Computed values

ordered Cd0.5Zn0.5Se (P-4m2) by r²SCAN and r²SCAN+rVV10 (remark: signs depend on the cell's orientation) => ionic contribution to the Pockels coefficient r51 0.72 pm/V, ionic contribution to the Pockels coefficient r13 0.31 pm/V
ordered Hf0.5Ti0.5N (R-3m), (10-14) face by the study of adsorption in HSE06 (starting from r²SCAN's structures) => H adsorption energy (HSE06) -0.37 eV, energy of adsorption of OH from the Heyd–Scuseria–Ernzerhof (HSE06) functional -1.665 eV, atomic hydrogen adsorption energy minus OH adsorption energy with the HSE06 hybrid functional 1.30 eV
beta-ruthenium tetraphosphide, on the r2SCAN structure by G₀W₀@r²SCAN => calculated direct gap E_g^dir 1.81 eV; vs experiment: band gap = 0.64 eV (h, triclinic, powder, 400 to 550 K, thermal gap, twice the resistivity activation energy, resistivity vs temperature)
In6Se3S2 (R-3m) by r²SCAN+rVV10 => bulk elastic modulus 43 GPa
Mg6PdGa (I4/mmm) by r2SCAN meta-GGA => imaginary dielectric function ε_2 (interband only) at 3 eV 5.1, imaginary dielectric function ε_2 (interband only) at 5 eV 2.3
Y2MgSn2 (Immm) by r2SCAN meta-GGA => plasma energy 3.71 eV, root-mean-square Fermi velocity 5.22 ×10⁵ m/s, ρ_0 × λ 21.2 ×10⁻¹⁶ Ω m², smallest intraband plasma frequency 2.38 eV, largest intraband plasma frequency 5.26 eV, electrical resistivity times electron mean free path (ρ·λ) for transport along the best axis 12.7 ×10⁻¹⁶ Ω m²
LuH2S2Cl (P2_1/m) by GGA-PBEsol => average electron effective mass 0.63 mₑ
V12Al3Sn (Pmmm) by r2SCAN meta-GGA => fractional change in magnetic moment per fractional change in volume 8.43
CsCrP2OS6 (C2) by r²SCAN + SOC => MCA constant 0.051 MJ/m³, E_MAE 0.088 meV per magnetic atom, magnetization due to electron spin 0.13 T
Mg13Rh (C2/m) by r2SCAN meta-GGA => imaginary dielectric function ε_2 (interband only) at 0.5 eV 79, imaginary dielectric function ε_2 (interband only) at 0.75 eV 77, imaginary dielectric function ε_2 (interband only) at 1 eV 79, imaginary dielectric function ε_2 (interband only) at 1.25 eV 60, imaginary dielectric function ε_2 (interband only) at 1.5 eV 40, imaginary dielectric function ε_2 (interband only) at 2 eV 20
diamond cubic silicon (Fd-3m), Ni_i–B_Si pair by HSE06 hybrid DFT => pairing energy (positive means attraction) for p-type limit, E_F = E_v 0.62 eV, pairing energy (positive means attraction) for E_F = E_v + E_g/2 0.09 eV, pairing energy (positive means attraction) for n-type limit, E_F = E_c 0.09 eV, pairing energy (positive means attraction) for neutral pair from neutral constituents 0.62 eV
CuCoTe4 (C2/m) by r2SCAN meta-GGA => single-crystal elastic constant C11 78.7 GPa, single-crystal elastic constant C12 41.4 GPa, single-crystal elastic constant C13 26.1 GPa, single-crystal elastic constant C22 110 GPa, single-crystal elastic constant C23 19.3 GPa, single-crystal elastic constant C33 93.8 GPa
sodium cyanate (R3m) by HSE06+D3 => electronic dielectric constant 2.13, lowest optical phonon frequency ω_opt(Γ) 127 cm-1, highest zone-centre vibrational frequency including the LO shift 2399 cm-1
KBPO4F (Cc), holes by HSE06 + SOC (remark: The holes are so heavy that they may hop rather than move in bands, which the calculation assumes) => thermopower at 900 K for a doping level of 1e+18 cm⁻³ 896 μV/K, thermopower at 900 K for a doping level of 1e+19 cm⁻³ 698 μV/K, thermopower at 900 K for a doping level of 1e+20 cm⁻³ 500 μV/K, thermopower at 900 K for a doping level of 1e+21 cm⁻³ 301 μV/K
La2Al2GeS8 (Cmc2_1) by HSE06 hybrid DFT => calculated E_g 2.81 eV
BaAgTaS4 (P2_1/m) by r²SCAN+rVV10 => EFG tensor eigenvalue V_zz for Ta -14.4 ×10²¹ V/m², tantalum electric field gradient (EFG) asymmetry parameter 0.11, abs(C_Q) for Ta 1105 MHz, highest ν_NQR(Ta) 236 MHz
Rb5AuBi2 (R-3m) by r²SCAN+rVV10 => number of 4p electrons per rubidium atom in filled states 6.0, VBM-referenced center of mass of the occupied Rb 4p partial DOS -12.44 eV, number of 5d electrons per gold atom in filled states 9.8, VBM-referenced center of mass of the occupied Au 5d partial DOS -3.63 eV, number of 6s electrons per bismuth atom in filled states 1.8, VBM-referenced center of mass of the occupied Bi 6s partial DOS -9.65 eV
C10H11NO4 (P-1) by r²SCAN+rVV10 => avg. Bader vol. (C) 9.2 Å³, avg. Bader vol. (H) 6.2 Å³, avg. Bader vol. (O) 15.9 Å³, avg. Bader vol. (N) 7.1 Å³
TaNiAl (Cmcm) by r²SCAN, from the Fermi surface => direction-averaged plasma frequency 1.96 eV
Bi2CoGaO6 (Cm) by r²SCAN+U => number of 4s electrons per gallium atom in filled states 0.5, VBM-referenced center of mass of the occupied Ga 4s partial DOS -5.86 eV, number of 4p electrons per gallium atom in filled states 0.7, VBM-referenced center of mass of the occupied Ga 4p partial DOS -3.97 eV, number of 2p electrons per oxygen atom in filled states 5.0, VBM-referenced center of mass of the occupied O 2p partial DOS -2.77 eV
SrMgMnO3 (Imm2) by r²SCAN+U => mass density 4.68 g cm⁻³
WZn6 (Fm-3m) by r2SCAN meta-GGA => magnetization 0.020 T, spin polarization at the Fermi level -51 %
SiBCNH3Cl5 (P2_1/m) by HSE06 hybrid DFT => calculated E_g 6.28 eV
Li3Mg2SbS6 (C2/m) by r2SCAN meta-GGA => EFG tensor eigenvalue V_zz for Mg 0.168 ×10²¹ V/m², magnesium electric field gradient (EFG) asymmetry parameter 0.73, abs(C_Q) for Mg 0.810 MHz, highest ν_NQR(Mg) 0.224 MHz, EFG tensor eigenvalue V_zz for Sb 0.78 ×10²¹ V/m², antimony electric field gradient (EFG) asymmetry parameter 0.27